[r²SCAN+rVV10 shifted to the HSE06 gap] Li4TmY3Te8 (#166) (remark: 4f levels left out): calculated onset above band gap = 1.21 eV, onset of direct absorption at 10 per μm = 2.91 eV, direct absorption at 589 nm = 0.020 per μm, efficiency of an ideal solar cell 0.5 μm thick by direct absorption = 4.2 %
[r²SCAN+rVV10 shifted to the HSE06 gap] CsCrSnSe4 (#6): calculated onset above band gap = 0.46 eV, onset of direct absorption at 10 per μm = 2.37 eV, direct absorption at 589 nm = 4.5 per μm, efficiency of an ideal solar cell 0.5 μm thick by direct absorption = 19.8 %